CdZnS₂ in Pmc2₁; DFT-r2SCAN; thermal pressure at 300 K (a): 1.3 MPa/K; thermal pressure at 300 K (b): 1.3 MPa/K; thermal pressure at 300 K (c): 1.2 MPa/K
TiB (titanium monoboride) in Pnma; DFT-r2SCAN; thermal pressure at 300 K (a): 3.6 MPa/K; thermal pressure at 300 K (b): 3.8 MPa/K; thermal pressure at 300 K (c): 3.9 MPa/K
Al6Ge5 in R-3c; DFT-r2SCAN; thermal pressure at 300 K (a): 1.8 MPa/K; thermal pressure at 300 K (b): 1.8 MPa/K; thermal pressure at 300 K (c): 2.0 MPa/K